Calculated properties

compound  space group  case  method  remark  result  observed
LiH2PO4  #33  -  r2SCAN  -  pressure derivative of the band gap 96.0 meV/GPa; calculated dE_g/d ln V -3.24 eV; calculated dE_g^dir/d ln V -3.24 eV; bulk modulus (K) 33.7 GPa  -
AlSiS3  #162  on the lattice of InSiS3  PET-OMat-S+D3(BJ) (machine-learned potential)  -  lowest zone-center optical phonon frequency (negative if imaginary) 126.9 cm^-1  -
CoSn3  I41/acd  -  r2SCAN  -  ρ_calc 8.19 g/cm3; formation energy with respect to competing phases 91 meV per atom; cohesive energy per atom 3.54 eV/atom; Fermi-level density of states 0.31 per eV per atom  -
CsHoSnCl6  P312  -  r²SCAN+rVV10  -  EFG V_zz (Cl) -4.24 ×10²¹ V/m²; EFG asymmetry parameter η at the Cl site 0.77; Cl quadrupolar coupling constant C_Q (absolute value) 8.38 MHz; highest pure quadrupole resonance frequency of chlorine 4.59 MHz  -
Y6Co2Ga  #71  -  r2SCAN  -  C44 32.7 GPa; C55 30.7 GPa; C66 28.4 GPa  -
BaAlGaO4  #9  -  r2SCAN  -  cell volume per atom 15.3 Å³ per atom  -
BaCaZn2Ge2  #164  -  r2SCAN  -  EFG V_zz (Ba) -5.94 ×10²¹ V/m²; EFG asymmetry parameter η at the Ba site 0.00; Ba quadrupolar coupling constant C_Q (absolute value) 33.9 MHz; highest pure quadrupole resonance frequency of barium 16.9 MHz; EFG V_zz (Ca) 0.08 ×10²¹ V/m²; EFG asymmetry parameter η at the Ca site 0.00  -
LuBiO4  #15  -  r²SCAN+SOC  The undoped crystal's own electrons and holes change the coefficient by 10 μV/K or more up to 10¹⁹ per cm³ at 900 K, and the second set's often at heavier doping and lower temperature too. Those values, of which some even have their sign reversed, hang on the gap, and on giving electrons and holes the same relaxation time. r2SCAN usually makes a gap too narrow. HSE06 gives these bands a gap of 2.07 eV  intrinsic σ/τ at 600 K 0.00065 ×10¹⁸ per Ω m s; intrinsic σ/τ at 900 K 0.030 ×10¹⁸ per Ω m s  -
Cs2KNaOI2  #71  -  MACE-MPA-0 (machine-learned potential)  -  G_VRH 6.01 GPa; Hill Young's modulus E_H 15.71 GPa; highest Gamma-point phonon wavenumber of the calculated cell 248.3 cm^-1; ν_VRH 0.307; polycrystalline longitudinal sound velocity 2.408 km/s; speed of sound (shear waves, polycrystal) 1.272 km/s  -
Fr2NiO2  #139  Cl_{O} defect, 1 in 10  r²SCAN+rVV10  -  net spin magnetisation per cell 9 μ_B; largest local magnetic moment (spin contribution) 1.302 μ_B  -
Pd8GeSb2  #71  -  r2SCAN  -  bulk resistivity times mean free path along the axis where the product is largest 24.5 ×10⁻¹⁶ Ω m²  -
P63/mmc Co(0001)/R-3m CdCl2(0001) interface  -  -  r²SCAN+rVV10  -  shortest film–substrate distance 2.67 Å; interface dipole potential step ΔV 0.82 eV  -
Lu2CrO6  #121  +1.5% shear strain between [110] and [001]  r2SCAN  -  lowest zone-center optical phonon frequency (negative if imaginary) 74.57 cm^-1; relative permittivity ε_r (electronic contribution, averaged over directions) 4.293; mean long-wavelength refractive index 2.072  -
AuSnIrSe3  Cmcm  -  r2SCAN  -  average Bader volume of Au 28.5 Å3; average Bader volume of Sn 20.6 Å3; average Bader volume of Ir 17.9 Å3; average Bader volume of Se 24.1 Å3  -
Cu2HgSiTe3Se  #8  at 300 K  r²SCAN+rVV10  -  median free path of the heat carriers 57 nm; median phonon group velocity (heat-carrying modes) 1.7 km/s; median relaxation time of heat-carrying phonons 29 ps  -
B2S3  #199  -  HSE06  -  calculated band gap 3.61 eV  B2S3 (phase not stated): band gap 3.7 eV
LiHfPtIn  F-43m  -  r2SCAN  -  electron effective mass for density of states calculations 2.7 m_e; effective density of states in the conduction band at room temperature 1.1e+20 per cm³; energy offset of the second conduction band from the first 0.90 eV; effective hole mass 0.60 m_e; DOS effective mass m*_DOS (holes) 3.8 m_e; effective DOS N_v (T = 300 K) 1.8e+20 per cm³  -
Ba3In2P4  #15  -  r²SCAN+rVV10 with HSE06 band edges  -  p-type doping limit above the VBM 0.01 eV; n-type doping limit (E_CBM − E_F) 0.12 eV  -
Fm-3m LiF(100) on Fm-3m CsH(100)  -  -  r²SCAN+rVV10  -  work per unit area to separate the interface into two free surfaces 0.237 J/m^2; shortest film–substrate distance 2.12 Å; interface dipole potential step ΔV 0.949 eV  -
ThW2SiC  #63  -  r2SCAN  -  magnetic moment per atom 0.00 Bohr magnetons per atom  -
MgTiIrIn  #216  -  WC  -  calculated smallest valence-to-conduction band gap at the same k-point 1.110 eV  -
Hf2ON2  #9  -  r2SCAN  -  SOC-corrected cohesive energy 7.29 eV/atom  -
perovskite SrHfS3  #62  -  r2SCAN  -  average on-site IFC (Sr) 69 N/m; average on-site IFC (Hf) 170 N/m; average on-site IFC (S) 112 N/m  -
TaRu5  #189  -  r2SCAN  -  lowest zone-center optical phonon frequency (negative if imaginary) 131.9 cm^-1  -